Calculated properties

crystal	symmetry	system	method	result
L10 VIr	-	[110]–[001] shear strain: +3.6%	PBEsol+DMFT	electronic heat capacity coefficient γ 6.684 mJ/(mol K²)
Ag<sub>2</sub>MgGeS<sub>4</sub>	I-4	-	r²SCAN	isochoric heat capacity (50 K) 63.2 J/(mol K); isochoric heat capacity (100 K) 110.4 J/(mol K); isochoric heat capacity (200 K) 162.4 J/(mol K); isochoric heat capacity (298 K) 180.8 J/(mol K); isochoric heat capacity (600 K) 194.4 J/(mol K); isochoric heat capacity (1000 K) 197.6 J/(mol K)